Nb4Mo3Ni2 intermetallic in P-3m1, uniaxial strain ε = -0.75% along [1-100]
functional: r2SCAN
calculated energy band gap: 0.0 eV

Ba3Mg2 intermetallic in P4/mmm, (110) facet, 12.1 Å thick film
functional: N12
calculated energy band gap: 0.0 eV

GeSi9 in I-4
functional: HSE06
calculated energy band gap: 1.1 eV

C10H10O2 in P-1
functional: HSE06
calculated energy band gap: 3.1 eV

MgB12 (magnesium boride) in Fm-3m
functional: r2SCAN+rVV10
calculated energy band gap: 0.5 eV

C2H7ClN4O5 in P21/c
functional: DD-RSH-CAM
calculated energy band gap: 9.5 eV

Ni2ZrGe (nickel zirconium germanide) in Cmcm
functional: HSE06
calculated energy band gap: 0.0 eV

Y8SnBi5 intermetallic in I-4
functional: r2SCAN+rVV10
calculated energy band gap: 0.0 eV

TiVSe2I2 in Imm2
functional: HSE06
calculated energy band gap: 1.4 eV

CuN3 (copper nitride) in I41/a
functional: HSEsol
calculated energy band gap: 3.0 eV
observed: band gap = 4.17 eV

ordered Cs0.5Rb1.5CdGe in Pm
functional: r2SCAN
calculated energy band gap: 0.4 eV

Cr2Se2S in P21/m
functional: HSE06
calculated energy band gap: 1.2 eV